Calculated properties

Crystal	Symmetry	Method	Remark	Result
Cd3HgTe4	P-43m	RPBE	-	conventional cell volume 304.5 Å³; number of formula units Z 1
CAsO₃	R3̄m	rVV10	-	conventional cell volume (hexagonal axes) 352.7 Å³; number of atoms in the cell 30
DyCu3S3	R-3	r2SCAN meta-GGA	-	conventional cell volume (hexagonal axes) 730.8 Å³; number of atoms in the cell 42; volume per atom 17.40 Å³
zinc-blende aluminum nitride	-	r2SCAN meta-GGA	-	conventional cell volume 83.28 Å³; number of formula units Z 4; volume per atom 10.41 Å³
Ag₂CaGeS₄	I222	DFT (PBEsol)	-	conventional cell volume 335.3 Å³; number of atoms in the cell 16
monoclinic Lu2O3	C2/m	LC-ωPBE	-	conventional cell volume (30 atoms) 387.8 Å³; volume per atom 12.93 Å³
β-lithium gallium oxide	-	DFT-LDA	-	conventional cell volume (Z = 4) 164.6 Å³
Zn₃Ti₂Hf	P3̄m1	r2SCAN meta-GGA	-	conventional cell volume 96.42 Å³; number of atoms in the cell 6
ZnPb₃S₃Te	R3m	r²SCAN+rVV10	-	conventional cell volume (hexagonal axes, 24 atoms) 673.6 Å³
Sr₃Na₃P₂Sb	P6̄2m	r2SCAN meta-GGA	-	conventional cell volume (Z = 1) 245.7 Å³; volume per atom 27.30 Å³
Cu₃Mn	Pm3̄m	r2SCAN meta-GGA	not the ground state	conventional cell volume (4 atoms) 49.85 Å³
ZrSn₂F₈	C2/m	rev-vdW-DF2	-	conventional cell volume (Z = 2) 381.9 Å³
Ga₂InScO₆	Cm	MACE-MPA-0 (machine-learned potential)	-	conventional cell volume (Z = 2) 250.4 Å³
Pb₂CaO₃	Pnma	r²SCAN+rVV10	-	conventional cell volume 451.4 Å³; number of formula units Z 4
Nb₂BiLaO₈	C2	r²SCAN+rVV10	-	conventional cell volume (24 atoms) 321.1 Å³
β-tin silicon	-	r2SCAN meta-GGA	-	conventional cell volume (4 atoms) 60.85 Å³; volume per atom 15.21 Å³